VCrPd4 (space group P4/mmm, #123)
functional: r2SCAN
ΔE_hull: 33 meV/atom
cohesive energy: 4.30 eV per atom
DOS(EF): 1.02 per eV per atom
bare electronic specific heat coefficient γ: 14.46 mJ/(mol K²)
ρ: 10.17 g/cm^3

α-Sr2VO4
functional: PBEsol+DMFT
Sommerfeld parameter γ: 33.586 mJ/(mol K²)